Calculations on Fe57W13Co10B20 metallic glass (at.%) with r2SCAN (remark: a learned potential made the glass) yield a vibrational entropy at 300 K of 3.14 k_B per atom and a ZPVE of 47.3 meV/atom.
With r2SCAN+rVV10, we obtain for a-Ta2O5–ZrO2–Y2O3–Sc2O3 (26.2 mol% Ta2O5, 46.2 mol% ZrO2, 15.4 mol% Y2O3, 12.3 mol% Sc2O3) (remark: a learned potential made the glass) a vibrational entropy at 300 K of 2.37 k_B per atom and a ZPVE of 68.4 meV/atom.
Calculations on a-Si0.52B0.48O1.26N0.33 with r2SCAN+rVV10 (remark: a learned potential made the glass) yield a vibrational entropy at 300 K of 1.54 k_B per atom and a ZPVE of 118 meV/atom.
Calculations on a-Si48Te23Se29 (at.%) with r2SCAN+rVV10 (remark: a learned potential made the glass) yield a vibrational entropy at 300 K of 3.99 k_B per atom and a ZPVE of 41.1 meV/atom.
Calculations on Fe68Nb16Si16 metallic glass (at.%) with r2SCAN (remark: a learned potential made the glass; some cells are partly ordered) yield a vibrational entropy at 300 K of 3.44 k_B per atom and a ZPVE of 39.2 meV/atom.
Calculations on amorphous Hf67Si27Ti6 oxide with r2SCAN+rVV10 (remark: a learned potential made the glass) yield a vibrational entropy at 300 K of 2.24 k_B per atom and a ZPVE of 77.8 meV/atom.
Calculations on amorphous Si75La25 oxynitride with 67% N with r2SCAN+rVV10 (remark: a learned potential made the glass) yield a vibrational entropy at 300 K of 1.76 k_B per atom and a ZPVE of 95.9 meV/atom.
Calculations on a-La0.52Al0.48O1.13N0.25 with r2SCAN+rVV10 (remark: a learned potential made the glass) yield a vibrational entropy at 300 K of 2.48 k_B per atom and a ZPVE of 69.1 meV/atom.
Calculations on a-Ge26Te49S25 (at.%) with r2SCAN+rVV10 (remark: a learned potential made the glass) yield a vibrational entropy at 300 K of 5.02 k_B per atom and a ZPVE of 27.8 meV/atom.
Calculations on amorphous Zr89Ti11 oxide with r2SCAN+rVV10 (remark: a learned potential made the glass) yield a vibrational entropy at 300 K of 2.21 k_B per atom and a ZPVE of 69.1 meV/atom.
With r2SCAN+rVV10, we obtain for a-Ge25As10Se65 (at.%) (remark: a learned potential made the glass) a vibrational entropy at 300 K of 4.82 k_B per atom and a ZPVE of 28.4 meV/atom.
Calculations on a-HfO2–La2O3–SiO2 (70.6 mol% HfO2, 17.6 mol% La2O3, 11.8 mol% SiO2) with r2SCAN+rVV10 (remark: a learned potential made the glass) yield a vibrational entropy at 300 K of 2.57 k_B per atom and a ZPVE of 66.3 meV/atom.
With r2SCAN+rVV10, we obtain for a-C20H8N8Si64 (ρ = 2.580 g/cm³) (remark: a learned potential made the glass) a vibrational entropy at 300 K of 1.65 k_B per atom and a ZPVE of 95.5 meV/atom.
Calculations on a-In2O3–SnO2–ZnO–ZrO2 (19 mol% In2O3, 33.3 mol% SnO2, 23.8 mol% ZnO, 23.8 mol% ZrO2) with r2SCAN+rVV10 (remark: a learned potential made the glass) yield a vibrational entropy at 300 K of 2.53 k_B per atom and a ZPVE of 63.9 meV/atom.
With r2SCAN+rVV10, we obtain for a-B11C46N8Si35 (ρ = 2.866 g/cm³) (remark: a learned potential made the glass) a vibrational entropy at 300 K of 1.088 k_B per atom and a ZPVE of 114 meV/atom.
With r2SCAN+rVV10, we obtain for a-SnO2–WO3–ZnO (69 mol% SnO2, 16 mol% WO3, 15 mol% ZnO) (remark: a learned potential made the glass) a vibrational entropy at 300 K of 2.45 k_B per atom and a ZPVE of 69.2 meV/atom.
Calculations on a-ZnO–In2O3–SiO2 (82.4 mol% ZnO, 7 mol% In2O3, 10.7 mol% SiO2) with r2SCAN+rVV10 (remark: a learned potential made the glass) yield a vibrational entropy at 300 K of 2.68 k_B per atom and a ZPVE of 64.0 meV/atom.
Calculations on a-C57H21Si22 (ρ = 2.175 g/cm³) with r2SCAN+rVV10 (remark: a learned potential made the glass) yield a vibrational entropy at 300 K of 1.030 k_B per atom and a ZPVE of 161 meV/atom.
Calculations on amorphous Sb40Ge6Te54 with r2SCAN+rVV10 (remark: a learned potential made the glass) yield a vibrational entropy at 300 K of 6.01 k_B per atom and a ZPVE of 17.4 meV/atom.
With r2SCAN, we obtain for amorphous Co91Nb7Zr2 (remark: a learned potential made the glass) a vibrational entropy at 300 K of 3.66 k_B per atom and a ZPVE of 35.4 meV/atom.
With r2SCAN, we obtain for amorphous Co59Fe30P11 (remark: a learned potential made the glass; some cells are partly ordered) a vibrational entropy at 300 K of 3.48 k_B per atom and a ZPVE of 38.3 meV/atom.
With r2SCAN+rVV10, we obtain for a-Sn15As50Sb5Te30 (at.%) (remark: a learned potential made the glass) a vibrational entropy at 300 K of 5.40 k_B per atom and a ZPVE of 21.9 meV/atom.
With r2SCAN+rVV10, we obtain for a-Ge20Te50Se25S5 (at.%) (remark: a learned potential made the glass) a vibrational entropy at 300 K of 5.40 k_B per atom and a ZPVE of 23.5 meV/atom.
Calculations on a-HfO2–SiO2–La2O3 (56.5 mol% HfO2, 34.8 mol% SiO2, 8.7 mol% La2O3) with r2SCAN+rVV10 (remark: a learned potential made the glass) yield a vibrational entropy at 300 K of 2.30 k_B per atom and a ZPVE of 77.0 meV/atom.
With r2SCAN+rVV10, we obtain for a-ZrO2–Sc2O3 (96.9 mol% ZrO2, 3.1 mol% Sc2O3) (remark: a learned potential made the glass) a vibrational entropy at 300 K of 2.24 k_B per atom and a ZPVE of 68.3 meV/atom.
Calculations on amorphous Sb40Se32Te28 with r2SCAN+rVV10 (remark: a learned potential made the glass) yield a vibrational entropy at 300 K of 5.76 k_B per atom and a ZPVE of 19.2 meV/atom.
With r2SCAN+rVV10, we obtain for amorphous In12Ge11Te77 (remark: a learned potential made the glass) a vibrational entropy at 300 K of 5.95 k_B per atom and a ZPVE of 18.0 meV/atom.
Calculations on a-B10C85Si5 (ρ = 3.046 g/cm³) with r2SCAN+rVV10 (remark: a learned potential made the glass) yield a vibrational entropy at 300 K of 0.570 k_B per atom and a ZPVE of 156 meV/atom.
Calculations on amorphous Si71Na19Al10 oxide with r2SCAN+rVV10 (remark: a learned potential made the glass; the cells have voids) yield a vibrational entropy at 300 K of 1.89 k_B per atom and a ZPVE of 97.1 meV/atom.
Calculations on a-TiO2–Ta2O5 (85.7 mol% TiO2, 14.3 mol% Ta2O5) with r2SCAN+rVV10 (remark: a learned potential made the glass) yield a vibrational entropy at 300 K of 2.16 k_B per atom and a ZPVE of 74.0 meV/atom.
With r2SCAN+rVV10, we obtain for amorphous Sb6Se94 (remark: a learned potential made the glass) a vibrational entropy at 300 K of 5.42 k_B per atom and a ZPVE of 23.5 meV/atom.
With r2SCAN+rVV10, we obtain for a-In2O3-SnO2-ZnO (molar ratio 37:34.2:28.8) (remark: a learned potential made the glass) a vibrational entropy at 300 K of 2.65 k_B per atom and a ZPVE of 61.8 meV/atom.